DFT results

K2SrZn2Se3S (P1), P1 order with 41% unlike pairs | DFT (PBEsol) (remark: doubtful: it relaxed to a cell whose proportions differ from the given one's by over 8%) | energy difference ΔE with respect to the Cm ordered configuration: -5.498 meV/atom
BaO5SrY2 (P-1, triclinic), P-1 order with 0% unlike pairs | TM (remark: doubtful: it includes the strain energy of another functional's geometry) | energy difference ΔE with respect to the Cm ordered configuration: -4.373 meV/atom